First-principles data

DFT (r2SCAN) predicts that Mg3IrPt2 (space group Cmmm, no. 65) has a spectral extent of optical hyperbolicity of 0.00 eV and a mean interband ε″ (800–2500 nm) of 41.
DFT (r2SCAN) predicts that Ca4HfNb3N8 (space group R-3m) has an unscreened Drude plasma frequency ħω_p of 4.25 eV, a minimum principal-axis bare plasma energy ħω_p,min of 3.34 eV, a lowest plasmon energy of 1.65 eV, a transparency bandwidth above the plasmon resonance of 0.00 eV, an αs (opaque sample) of 58 % and a luminous transmittance of a 10 nm thick film of 68 %.
DFT (r2SCAN) predicts that LiCa7Ge3H3 (space group Pnma, no. 62) has an average QTAIM atomic volume of Li of 4.0 Å^3, an average QTAIM atomic volume of Ca of 15.4 Å^3, an average QTAIM atomic volume of Ge of 47.7 Å^3 and an average QTAIM atomic volume of H of 13.0 Å^3.
DFT-PBEsol predicts that ordered HgSe0.5Te0.5 (space group P3m1, no. 156) has a mean atomic volume of 31.6 Å^3/atom.